First-principles data

With PET-MAD-S 1.6 (machine-learned potential), we obtain for cubic Mg3GaP (space group Pm-3m) a unit cell volume of 113.4 Å³ and a number of atoms in the cell of 5.